{"compound": "ordered Mg0.4Hg0.2Zn0.4Se", "space_group": "I-4m2, No. 119", "method": "DFT (r2SCAN)", "lowest energy change on exchanging the positions of two dissimilar atoms [eV]": -0.03}
{"compound": "FePt", "space_group": "R-3m", "method": "DFT (r2SCAN)", "lowest energy change on exchanging the positions of two dissimilar atoms [eV]": -0.40}
{"compound": "BaRhAl4", "space_group": "Pmma, No. 51", "method": "DFT (r2SCAN)", "lowest energy change on exchanging the positions of two dissimilar atoms [eV]": 1.75}
{"compound": "NaInSnO4", "space_group": "Pmc21, No. 26", "system": "elements: metals", "method": "DFT (r2SCAN)", "lowest energy change on exchanging the positions of two dissimilar atoms [eV]": 0.08}
{"compound": "Heusler Fe2VGa", "method": "DFT (r2SCAN)", "lowest energy change on exchanging the positions of two dissimilar atoms [eV]": 0.73}
{"compound": "Tb4Ru7Si6", "space_group": "Im-3m, No. 229", "system": "elements: metals", "method": "DFT (r2SCAN)", "lowest energy change on exchanging the positions of two dissimilar atoms [eV]": 1.37}
{"compound": "ScNiAs", "space_group": "P-62m, No. 189", "method": "DFT (r2SCAN)", "lowest energy change on exchanging the positions of two dissimilar atoms [eV]": 2.61}
{"compound": "Co3Pt", "space_group": "Pm-3m, No. 221", "system": "elements: metals", "method": "DFT (r2SCAN)", "lowest energy change on exchanging the positions of two dissimilar atoms [eV]": 0.63}
{"compound": "HfMoN2", "space_group": "Pnma, No. 62", "method": "DFT (r2SCAN)", "lowest energy change on exchanging the positions of two dissimilar atoms [eV]": 2.10}
{"compound": "magnesium silicon phosphide", "space_group": "P41212, No. 92", "method": "DFT (r2SCAN)", "lowest energy change on exchanging the positions of two dissimilar atoms [eV]": 1.53}